## ilmenite-type NaMgCl3
HSE06 hybrid DFT results
theoretical least direct gap: 6.77 eV

## TlBS2 (R-3c)
HSE06 hybrid DFT results
theoretical least direct gap: 2.70 eV

## K2SrTa2O7 (I4/mmm)
HSE06 hybrid DFT results
theoretical least direct gap: 4.10 eV

## SBr2·H2O (P2_1)
r2SCAN+D4 results
theoretical least direct gap: 1.75 eV

## In3SbSeS2 (P3m1)
HSE06 hybrid DFT results
theoretical least direct gap: 0.20 eV

## Sr2HgF6 (Immm)
HSE06 hybrid DFT results
theoretical least direct gap: 5.05 eV

## TlVO3 (thallium metavanadate) (Pbcm)
HSE06 hybrid DFT results
theoretical least direct gap: 4.08 eV

## Rb4CO2(C2O4)2 (P2/m)
HSE06 hybrid DFT results
theoretical least direct gap: 4.60 eV